[r²SCAN] V12Ni3Ga4N4S in R3: net moment = 0.00 μB/formula unit
[r2SCAN+rVV10] Na2CdSe2 in Pnma: net moment = 0.00 μB/formula unit
[r²SCAN] Eu2Mg4AgAu in Amm2 (remark: another spin order may be lower): net moment = 14.6 μB/formula unit
[r2SCAN+U] Ni9O14 in C2/m: net moment = 0.00 μB/formula unit
[r²SCAN] TiMnCo2As2 in Pmn21 (remark: the magnetic order is undecided): net moment = 0.00 μB/formula unit
[r²SCAN] FeTiN2 in Pnma: net moment = 0.00 μB/formula unit
[r²SCAN] ZnAl2Se4 in I41/a: net moment = 0.00 μB/formula unit
[HSE06+D3(BJ)] FeI4 in I-42m (remark: doubtful: it relaxed to a cell whose proportions differ from the given one's by over 8%; another spin order may be lower): net moment = 4.01 μB/formula unit
[r²SCAN] TmMn4Ge2 in P42/mnm (remark: 4f moments left out): net moment = 0.00 μB/formula unit
[r2SCAN+U] Mn7CrO16 in P2/m: net moment = 23.00 μB/formula unit
[HSE06] Lu2Mn3Fe in R-3m (remark: other calculations of this phase find no net moment): net moment = 13.93 μB/formula unit
[vdW-DF2] TiAlO3 in Pnma (remark: other calculations of this phase find no net moment): net moment = 1.0 μB/formula unit
[r²SCAN] Sr3W2O9 in R-3m: net moment = 0.00 μB/formula unit
[r²SCAN] LiMgAlNb6O11 in P21/m: net moment = 0.00 μB/formula unit
[r²SCAN] Sr3Zr2O5S2 in Cmc21: net moment = 0.00 μB/formula unit
[GGA-PBEsol] Cr6PdGa4 in P4/mmm: net moment = 0.17 μB/formula unit
[r²SCAN] NiRh5Zn6 in Immm: net moment = 0.00 μB/formula unit
[r²SCAN] LaBiS3 in P21/m: net moment = 0.00 μB/formula unit
[r²SCAN] Mn2GaGe in I4mm (remark: doubtful): net moment = 1.0 μB/formula unit
[r2SCAN+D3(BJ)] VW3S3Se5 in P3m1 (remark: another spin order may be lower): net moment = 0.99 μB/formula unit
[HSE06] otavite (CdCO3) in R-3c: net moment = 0.00 μB/formula unit
[r²SCAN] Na2ZnSiO4 in C2221: net moment = 0.00 μB/formula unit
[r2SCAN+rVV10] Cu2AlCl6 in Ibam: net moment = 1.00 μB/formula unit
[r²SCAN] Sc2PdGe in P21/m: net moment = 0.00 μB/formula unit